C50H31Si19 glass (density 1.668 g/cm³) was studied in r2SCAN+rVV10 (remark: a learned potential made the glass), where its p equals -0.8 GPa.